DFT results

compound  symmetry  functional  remark  result
YC  F-43m  HSE06 hybrid DFT  -  cell volume 160.2 Å³; number of formula units Z 4
GeSi$_2$O$_6$  C222, orthorhombic  PET-OMat-S (machine-learned potential)  -  volume of the conventional unit cell 268.0 Å³; number of formula units Z 2
AcScUO$_6$  P-31c, trigonal  r2SCAN meta-GGA  -  unit cell volume 284.9 Å³; number of atoms in the cell 18
BaAu$_2$SiSe$_4$  I222, orthorhombic  DFT (PBEsol)  -  cell volume (Z = 2) 421.4 Å³
Ti$_2$Rh$_3$Ge  Cmmm, orthorhombic  r2SCAN meta-GGA  -  unit cell volume 173.0 Å³; number of formula units Z 2; volume per atom 14.42 Å³
Li$_3$ClI$_2$  Imm2, orthorhombic  PBEsol+D3(BJ)  -  volume of the unit cell (12 atoms) 318.7 Å³
WMo$_2$VS$_8$  P3m1, trigonal  PBE+D3(BJ)  -  conventional cell volume (12 atoms) 205.1 Å³
PdCuAu$_2$  Fm-3m, cubic  r2SCAN meta-GGA  -  volume of the conventional unit cell 248.5 Å³; number of atoms in the cell 16
yttrium hafnate  C2/m, monoclinic  MACE-MPA-0 (machine-learned potential)  -  volume of the conventional unit cell 364.4 Å³; number of atoms in the cell 22; volume per atom 16.56 Å³
YZrCu$_2$In$_2$  P-6m2, hexagonal  r2SCAN meta-GGA  -  conventional cell volume (Z = 1) 122.4 Å³
Ba$_2$Zn$_7$Sn  P-4m2, tetragonal  r2SCAN meta-GGA  -  cell volume 227.4 Å³; number of atoms in the cell 10
ordered HgSe$_{0.5}$Te$_{0.5}$  P3m1, trigonal  LAK  -  unit-cell volume 139.1 Å³; number of atoms in the cell 4
KSeS$_7$  Cm, monoclinic  rVV10  -  unit cell volume 490.5 Å³; number of formula units Z 2; volume per atom 27.25 Å³
ScTiMn$_4$  F-43m, cubic  SevenNet-0 (machine-learned potential)  -  volume of the unit cell (Z = 4) 320.7 Å³
Pd$_6$Se  R-3m, rhombohedral  GFN1-xTB (tight binding)  -  unit cell volume (hexagonal axes, Z = 3) 329.5 Å³
Au$_3$In  Pmmn, orthorhombic  DFT (PBEsol)  -  cell volume 143.1 Å³; number of atoms in the cell 8
TaV2Si6  C222  MACE-MPA-0 (machine-learned potential)  -  unit cell volume (Z = 2) 240.0 Å³
Li$_2$InRhO$_4$  P2/m, monoclinic  SevenNet-0 (machine-learned potential)  -  cell volume 84.54 Å³; number of atoms in the cell 8; volume per atom 10.57 Å³
A15 V3Ir  Pm-3n  BEEF-vdW  -  unit cell volume 109.6 Å³; number of formula units Z 2; volume per atom 13.70 Å³
W3CoB4  Pmm2  r2SCAN meta-GGA  -  unit cell volume 78.16 Å³; number of atoms in the cell 8
La$_4$CoPdSn$_8$  Cm, monoclinic  DFT (PBEsol)  -  unit cell volume (28 atoms) 720.5 Å³
Li$_5$Hg$_3$  Cmmm, orthorhombic  r2SCAN meta-GGA  -  unit cell volume 279.4 Å³; number of formula units Z 2
BaSc$_2$OF$_6$  Cmcm, orthorhombic  r2SCAN meta-GGA  -  cell volume (40 atoms) 561.2 Å³; volume per atom 14.03 Å³
cubic Laves phase SrPd2  Fd-3m  DFT (PBEsol)  -  cell volume V (Z = 8) 472.1 Å³; volume per atom 19.67 Å³
ZrPd2Al5  I4/mmm  EAM (force field)  doubtful: it relaxed to a cell whose proportions differ from the given one's by over 8%  volume of the conventional unit cell (16 atoms) 268.0 Å³
BiSb$_3$Se$_6$  R3m, rhombohedral  PET-OMAD-S+D3(BJ) (machine-learned potential)  -  volume of the unit cell (hexagonal axes, Z = 3) 757.6 Å³
CsLu(CO$_3$)$_2$  R-3m, rhombohedral  HSE06 hybrid DFT  -  unit-cell volume (hexagonal axes) 475.8 Å³; number of atoms in the cell 30
AlGaN2  P-4m2  DFT (PBEsol)  -  conventional cell volume 87.48 Å³; number of atoms in the cell 8
Ti$_2$MoIn  Fm-3m, cubic  r2SCAN meta-GGA  -  unit-cell volume (16 atoms) 273.8 Å³; volume per atom 17.11 Å³
Ti2NbAl8  Cm  PET-OMat-S (machine-learned potential)  -  unit-cell volume (22 atoms) 354.1 Å³; volume per atom 16.10 Å³
Mg4YMn  Cmcm, No. 63  DFT (PBE)  -  cell volume V (24 atoms) 551.8 Å³
YCo3B2  P6/mmm  revTPSS  -  volume of the unit cell 63.40 Å³; number of atoms in the cell 6; volume per atom 10.57 Å³